[DFT-r2SCAN] calcium platinum germanide Ca2PtGe (P21/m): ε_2 at 0.5 eV excluding the intraband (Drude) term = 29, ε_2 at 0.75 eV excluding the intraband (Drude) term = 17, ε_2 at 1 eV excluding the intraband (Drude) term = 19, ε_2 at 1.25 eV excluding the intraband (Drude) term = 24, ε_2 at 1.5 eV excluding the intraband (Drude) term = 21, ε_2 at 2 eV excluding the intraband (Drude) term = 9.0